Within r2SCAN+D3(BJ)-ATM, CaC$_{2}$-III [C2/m] is found to have a unit cell volume (Z = 4) of 191.5 Å³ and a volume per atom of 15.96 Å³. Rb2AgSbI6 [P4/mmm] was studied in MACE-MPA-0 (machine-learned potential), where its unit cell volume equals 450.2 Å³, its number of atoms in the cell equals 10 and its volume per atom equals 45.02 Å³. HgMn(SCN)$_{4}$ [I$\bar{4}$] was studied in DFT (r2SCAN), where its unit cell volume (Z = 2) equals 570.1 Å³. Within DFT (PBE), Al$_{4}$BP$_{5}$ [Cm] is found to have a cell volume V (20 atoms) of 376.6 Å³. Zn$_{4}$SnO$_{5}$ [Pca2$_{1}$] was studied in r2SCAN+rVV10, where its volume of the conventional unit cell (80 atoms) equals 1066 Å³. Within DFT (PBEsol), CrNi$_{8}$ [I4/mmm] is found to have a unit cell volume of 186.7 Å³ and a number of atoms in the cell of 18. Mo$_{2}$C [P$\bar{3}$m1] was studied in r2SCAN+D3(BJ)-ATM, where its unit-cell volume (3 atoms) equals 37.22 Å³ and its volume per atom equals 12.41 Å³. MnFeNi$_{6}$ [P4/mmm] was studied in DFT (PBE), where its volume of the conventional unit cell (8 atoms) equals 90.04 Å³ and its volume per atom equals 11.26 Å³. Within hybrid DFT (HSE06), NaSrAs [P$\bar{6}$2m] is found to have a conventional cell volume of 243.8 Å³, a number of atoms in the cell of 9 and a volume per atom of 27.09 Å³. K$_{2}$PtSe$_{2}$ [Immm] was studied in DFT (PBE), where its unit cell volume (10 atoms) equals 282.6 Å³. ideal β-cristobalite GeO$_{2}$ was studied in revPBE, where its unit-cell volume equals 513.7 Å³ and its number of formula units Z equals 8. Within DFT (PBEsol), SrAgBi [Cmc2$_{1}$] is found to have a conventional cell volume (12 atoms) of 338.7 Å³. Within rev-vdW-DF2, MnPSe$_{3}$ [R$\bar{3}$] (remark: not the ground state) is found to have a unit-cell volume (hexagonal axes) of 676.5 Å³ and a number of atoms in the cell of 30. HfTa4Mn5 [P4/mmm] was studied in DFT (r2SCAN), where its cell volume (10 atoms) equals 143.6 Å³. Within DFT (r2SCAN), TiOF [C2/m] is found to have a unit cell volume (18 atoms) of 204.5 Å³. Within DFT (r2SCAN), Ca$_{5}$Ni$_{2}$N$_{6}$ [I4/mmm] is found to have a volume of the conventional unit cell of 387.7 Å³ and a number of formula units Z of 2. MgNa$_{2}$SiSe$_{4}$ [I$\bar{4}$2m] was studied in DFT (r2SCAN), where its unit-cell volume (16 atoms) equals 438.2 Å³ and its volume per atom equals 27.39 Å³. BeCu$_{2}$ [Fd$\bar{3}$m] was studied in DFT (PBE), where its volume of the unit cell (24 atoms) equals 295.3 Å³. Within DFT (r2SCAN), InS [C2/c] is found to have a volume of the unit cell of 1793 Å³ and a number of atoms in the cell of 64. Within MACE-MPA-0 (machine-learned potential), ZnAl$_{2}$C [R$\bar{3}$m] is found to have a conventional cell volume (hexagonal axes, 12 atoms) of 177.1 Å³ and a volume per atom of 14.76 Å³. Cs$_{3}$InCl$_{4}$ [Cmcm] was studied in r2SCAN+rVV10, where its unit-cell volume equals 1076 Å³ and its number of atoms in the cell equals 32. Within PBE+U, K$_{2}$Ag$_{4}$Fe$_{2}$O$_{5}$ [P2$_{1}$/c] is found to have a unit cell volume (26 atoms) of 474.8 Å³ and a volume per atom of 18.26 Å³. TiCuIn$_{2}$ [P4/mmm] was studied in DFT (r2SCAN), where its unit-cell volume (Z = 1) equals 71.16 Å³. Pb2SSe [Pmn21] was studied in rev-vdW-DF2, where its unit-cell volume equals 223.6 Å³ and its number of formula units Z equals 2. MgW2 [Fd-3m] was studied in DFT (LDA), where its unit cell volume (Z = 8) equals 415.8 Å³. NaNpCl$_{5}$ [C2/c] was studied in r2SCAN+rVV10, where its unit cell volume equals 834.4 Å³ and its number of formula units Z equals 4. InGaSb$_{2}$N$_{4}$ [P3m1] was studied in DFT (PBEsol), where its unit cell volume (8 atoms) equals 133.3 Å³. Within DFT (r2SCAN), YbCN$_{3}$H$_{3}$ [P6$_{3}$/m] is found to have a unit-cell volume (16 atoms) of 161.3 Å³. Within DFT (PBEsol), Ca2ZnSi [Fm-3m] is found to have a unit-cell volume of 363.1 Å³ and a number of atoms in the cell of 16. Within DFT (r2SCAN), π-SnSe [P213] is found to have a cell volume of 1834 Å³, a number of atoms in the cell of 64 and a volume per atom of 28.65 Å³. Within DFT (PBEsol), BiAsS$_{4}$ [I$\bar{4}$] is found to have a unit cell volume (12 atoms) of 289.8 Å³. Within r2SCAN+rVV10, MgSc$_{4}$S$_{7}$ [Cm] is found to have a volume of the conventional unit cell (Z = 2) of 455.5 Å³ and a volume per atom of 18.98 Å³.